Computed values

At the r2SCAN meta-GGA level, KLaO2 [R-3m, No. 166] (at a temperature of 300 K) shows a lattice thermal conductivity (a) of 5.8 W/(m K), a lattice thermal conductivity (b) of 5.8 W/(m K) and a lattice thermal conductivity (c) of 2.5 W/(m K).